Calculated properties

Task: estimate the r²SCAN + spin-orbit coupling result for positive charge carriers (holes) in CaGeF6 in Fm-3m (remark: The holes are so heavy that they may hop rather than move in bands, which the calculation assumes).
Answer: Seebeck coefficient at 300 K (doping 1e+18 per cm³) 840 μV/K, Seebeck coefficient at 300 K (doping 1e+19 per cm³) 642 μV/K, Seebeck coefficient at 300 K (doping 1e+20 per cm³) 444 μV/K and Seebeck coefficient at 300 K (doping 1e+21 per cm³) 245 μV/K

Q: What does HSE06 give for TiSiC2 in R3m (at 4.5 GPa)?
A: The theoretical band gap is 2.09 eV.

Task: estimate the r²SCAN+rVV10 result for PdCrSe3 in P-1.
Answer: energy of formation -0.56 eV per atom

Task: estimate the HSE06 + spin-orbit coupling result for positive charge carriers (holes) in thorium titanate in C2/c.
Answer: Seebeck coefficient at 300 K (doping 1e+18 per cm³) 732 μV/K, Seebeck coefficient at 300 K (doping 1e+19 per cm³) 534 μV/K, Seebeck coefficient at 300 K (doping 1e+20 per cm³) 338 μV/K and Seebeck coefficient at 300 K (doping 1e+21 per cm³) 154 μV/K

Task: estimate the r²SCAN+rVV10 result for C8H12ClNO6 in P-1.
Answer: energy of formation -0.30 eV per atom

Q: What does r2SCAN give for CaPdTe in P63mc?
A: The absorption of a small sphere in water (400 to 700 nm) is 10 μm²/μm³ and the absorption of a small sphere in water (700 to 1350 nm) is 1.4 μm²/μm³.

Q: What does HSE06+D3(BJ) give for a Pb substitutional on Sn (site 1 of 2) in ZrSnS3Se in P3m1 (1/6 substitution) (remark: doubtful: it includes the strain energy of another functional's geometry)?
A: The substitution energy is 1.56 eV.

Q: What does r²SCAN+rVV10 give for B3S3Br3 in P21/c?
A: The electron mass (along b) is 1.8 m_e, the electron mass (at 17° from the normal to the ab plane) is 3.6 m_e and the electron mass (at 17° from a) is 12 m_e.